DFT results

tantalum molybdenum oxide (Ta2MoO8) [Cmm2], +0.8% biaxial strain in the (100) plane / DFT (r2SCAN) / longest distance from O to its first shell of neighbours 2.234 Å / strain normal to the (100) plane -0.471 %
copper molybdate [Cmcm], +1.6% uniaxial strain along [100] / hybrid DFT (HSE06) / longest distance from O to its first shell of neighbours 2.005 Å / mean transverse strain -0.579 %
alpha-lead dioxide, -0.8% uniaxial strain along [001] / DFT (r2SCAN) / longest distance from O to its first shell of neighbours 2.245 Å / mean transverse strain 0.252 %
red lead [Pbam], +1% uniaxial strain along [100] / hybrid DFT (HSE06) / longest distance from O to its first shell of neighbours 2.493 Å
strontium zinc oxide (Sr2ZnO3) [Pnma], +1% biaxial strain in the (100) plane / DFT (r2SCAN) / longest distance from O to its first shell of neighbours 2.025 Å / strain normal to the (100) plane -0.835 %